formula & symmetry & functional & isochoric temperature derivative of pressure at 300 K from r2SCAN with a Hubbard U correction [MPa/K] \\
\hline
FeAl3O6 & R3 & r2SCAN+U & 4.25 \\